DFT results

Task: estimate the DFT (LDA) result for Al2AsBP2 (space group P3m1).
Answer: unit cell volume (6 atoms) 107.5 Å³ and volume per atom 17.92 Å³

Q: What does DFT (LDA) give for Au2Cd2MgY (space group P-3m1)?
A: The volume of the conventional unit cell (Z = 1) is 118.5 Å³ and the volume per atom is 19.74 Å³.

Q: What does DFT-r2SCAN give for Hf3Mg (space group Pm-3m)?
A: The volume of the unit cell (Z = 1) is 86.52 Å³ and the volume per atom is 21.63 Å³.

Q: What does DFT-PBEsol give for CoRu (space group Pmma)?
A: The unit cell volume (Z = 2) is 46.66 Å³ and the volume per atom is 11.66 Å³.

Q: What does PET-MAD-S 1.6 (machine-learned potential) give for MgScZr4 (space group Cmmm)?
A: The unit cell volume is 282.4 Å³ and the number of formula units Z is 2.

Q: What does DFT (LDA) give for KRbS4Sc2 (space group P-6m2)?
A: The unit cell volume (8 atoms) is 176.6 Å³ and the volume per atom is 22.07 Å³.

Task: estimate the DFT-HSE06 result for CaCoLa2O12SrTe2 (space group R3).
Answer: cell volume (hexagonal axes) 735.0 Å³, number of atoms in the cell 57 and volume per atom 12.90 Å³

Q: What does r²SCAN+rVV10 give for BiCaCl2 (space group R-3m)?
A: The cell volume V (hexagonal axes) is 747.6 Å³ and the number of atoms in the cell is 24.

Q: What does SevenNet-0 (machine-learned potential) give for CdCu2ZnO4 (space group Cmmm)?
A: The volume of the conventional unit cell is 171.8 Å³ and the number of formula units Z is 2.

Task: estimate the DFT-HSE06 result for CoPd2Rb2S4 (space group Fmmm).
Answer: volume of the conventional unit cell (Z = 4) 890.6 Å³

Task: estimate the MACE-MPA-0 (machine-learned potential) result for NiO (space group R-3m).
Answer: volume of the unit cell (hexagonal axes, Z = 3) 57.54 Å³

Task: estimate the DFT-r2SCAN result for rhombohedral BaTiO3 (space group R3m).
Answer: volume of the conventional unit cell (hexagonal axes) 195.4 Å³, number of formula units Z 3 and volume per atom 13.02 Å³